Calculated properties

La$_{3}$Ni$_{6}$Zn$_{2}$ intermetallic (Im$\bar{3}$m, #229); r2SCAN; small-sphere absorption in water over the 400–700 nm range: 14 μm²/μm³; small-sphere absorption in water over the 700–1350 nm range: 3.7 μm²/μm³
Mg$_{2}$NiWO$_{6}$ (magnesium nickel tungsten oxide) (R3, #146), evaluated at temperature T = 300 K; r2SCAN+U; lattice thermal conductivity along the a axis: 7.0 W/m-K; LTC along the b-axis: 7.0 W/m-K; lattice thermal conductivity along the c axis: 7.1 W/m-K
Sr$_{2}$Ni$_{3}$ZnAs$_{4}$ (strontium nickel zinc arsenide) (P$\bar{4}$m2, #115); r2SCAN; ε″ (interband, 0.5 eV): 62; ε″ (interband, 0.75 eV): 45; ε″ (interband, 1 eV): 24; ε″ (interband, 1.25 eV): 13; ε″ (interband, 1.5 eV): 11; ε″ (interband, 2 eV): 5.5
Y$_{2}$ScPtC (yttrium scandium platinum carbide) (Cmcm, #63); r2SCAN (remark: the magnetic order is undecided); magnetic moment per atom: 0.1 Bohr magnetons per atom